r2SCAN+U+rVV10 gives W3CsBr3Cl4 (P-31c) a number of 5p electrons per cesium atom in filled states of 6.0, a centre of gravity of the occupied Cs 5p states with respect to the top of the valence band of -7.29 eV, a number of 5d electrons per tungsten atom in filled states of 4.8, a centre of gravity of the occupied W 5d states with respect to the top of the valence band of -2.23 eV, a number of 4p electrons per bromine atom in filled states of 5.5 and a centre of gravity of the occupied Br 4p states with respect to the top of the valence band of -1.53 eV.

HSE predicts that β-MoSi2 (P6222) has a calculated smallest valence-to-conduction band separation at the same k-point of 1.11 eV and a calculated energy gap including spin-orbit interaction of 0.53 eV.